Computed values

At the r2SCAN+D3(BJ) level, HfPt3Se6Te2 (space group P3m1) shows a unit cell volume (12 atoms) of 278.6 Å³. According to MACE-MPA-0+D3(BJ) (machine-learned potential), monoclinic Ga$_{4}$SeS$_{5}$ (space group Cm) has a unit cell volume (20 atoms) of 412.4 Å³. At the LDA level, cubic Ta$_{3}$Zn (space group Pm$\bar{3}$n) shows a unit cell volume (8 atoms) of 129.9 Å³. According to r2SCAN+rVV10, C4H5AsO4S (space group P-1) has a unit cell volume (Z = 2) of 354.8 Å³. At the optB86b-vdW level, rhombohedral Ca$_{3}$Cu$_{2}$S$_{2}$F$_{4}$ (space group R$\bar{3}$m) shows a unit cell volume (hexagonal axes) of 499.3 Å³ and a number of atoms in the cell of 33. According to r²SCAN, orthorhombic Tm$_{2}$Ru$_{2}$Sn (space group Fdd2) has a unit cell volume of 817.6 Å³ and a number of formula units Z of 8. At the r2SCAN+rVV10 level, tetragonal K$_{3}$CoO$_{4}$ (space group I$\bar{4}$2m) shows a unit cell volume of 279.2 Å³ and a number of atoms in the cell of 16. According to SevenNet-l3i5+D3(BJ) (machine-learned potential), orthorhombic AlB$_{7}$N$_{8}$ (space group Pmm2) has a unit cell volume (16 atoms) of 167.4 Å³ and a volume per atom of 10.46 Å³. At the HSE06 level, rhombohedral Hg$_{2}$Cu$_{3}$S$_{3}$Te$_{2}$ (space group R3m) shows a unit cell volume (hexagonal axes) of 697.9 Å³, a number of formula units Z of 3 and a volume per atom of 23.26 Å³. At the r²SCAN level, trigonal Al$_{2}$O(TeO$_{3}$)$_{2}$ (space group P$\bar{3}$m1) shows a unit cell volume of 216.3 Å³ and a number of atoms in the cell of 11. According to MS-B86bl, CdTe has a unit cell volume (Z = 4) of 284.6 Å³. At the r²SCAN level, hexagonal Ni$_{3}$Sn shows a unit cell volume (8 atoms) of 100.2 Å³. At the r²SCAN level, orthorhombic BaYb$_{2}$NiO$_{5}$ (space group Immm) shows a unit cell volume (18 atoms) of 235.2 Å³. According to r²SCAN, CdPbHg6Se8 (space group Pm) has a unit cell volume (Z = 1) of 491.6 Å³ and a volume per atom of 30.73 Å³. At the HSE06 level, L11 PtCu (space group R-3m) shows a unit cell volume (hexagonal axes) of 82.28 Å³, a number of formula units Z of 3 and a volume per atom of 13.71 Å³. According to PBEsol, tetragonal KMgBi (space group P4/nmm) has a unit cell volume of 198.0 Å³, a number of atoms in the cell of 6 and a volume per atom of 33.00 Å³. At the r²SCAN level, ScMoO4 (space group I41/a) shows a unit cell volume of 262.1 Å³ and a number of formula units Z of 4. At the r²SCAN level, orthorhombic Ti$_{5}$B$_{6}$ (space group Cmmm) shows a unit cell volume (Z = 2) of 220.2 Å³. According to r²SCAN, monoclinic Cs$_{2}$Rb$_{3}$ReO$_{6}$ (space group C2/m) has a unit cell volume (Z = 2) of 478.3 Å³. At the r²SCAN level, tetragonal VCrPt$_{6}$ (space group P4/mmm) shows a unit cell volume of 118.5 Å³ and a number of formula units Z of 1. According to r²SCAN, SrAg2InGe (space group Imm2) has a unit cell volume of 233.8 Å³ and a number of formula units Z of 2. According to PBEsol, rhombohedral Sc$_{6}$UO$_{12}$ (space group R$\bar{3}$) has a unit cell volume (hexagonal axes, 57 atoms) of 668.0 Å³. At the PET-OMAD-S (machine-learned potential) level, trigonal W$_{3}$TiV$_{2}$C$_{6}$ (space group P3m1) shows a unit cell volume of 116.4 Å³, a number of formula units Z of 1 and a volume per atom of 9.700 Å³. At the r²SCAN level, triclinic Cs$_{2}$RuP$_{4}$O$_{13}$ (space group P$\bar{1}$) shows a unit cell volume (Z = 2) of 636.8 Å³ and a volume per atom of 15.92 Å³. According to PET-OMAD-S (machine-learned potential), MgHgSeTe (space group R3m) has a unit cell volume (hexagonal axes) of 365.9 Å³, a number of formula units Z of 3 and a volume per atom of 30.49 Å³. According to EAM (force field), ZrPtPd2 (space group P4/mmm) has a unit cell volume of 68.96 Å³, a number of atoms in the cell of 4 and a volume per atom of 17.24 Å³. At the OFR2 level, cubic Nb$_{6}$AlSn (space group Pm$\bar{3}$) shows a unit cell volume (8 atoms) of 141.6 Å³ and a volume per atom of 17.70 Å³. According to PET-OMAD-S (machine-learned potential), monoclinic CdZn$_{3}$W$_{4}$O$_{16}$ (space group P2) has a unit cell volume of 272.2 Å³ and a number of atoms in the cell of 24. According to r2SCAN+D3(BJ), V2SnPt2Se10 (space group Cm) has a unit cell volume of 656.8 Å³ and a number of formula units Z of 2. At the r²SCAN level, monoclinic KBC$_{9}$N$_{3}$F$_{5}$ (space group P2$_{1}$/c) shows a unit cell volume (76 atoms) of 1126 Å³. At the r²SCAN level, Na2ZnSiO4 (space group Pc) shows a unit cell volume of 199.4 Å³ and a number of formula units Z of 2. At the PBEsol level, Al2Ga2STe5 (space group Cm) shows a unit cell volume of 586.0 Å³ and a number of formula units Z of 2.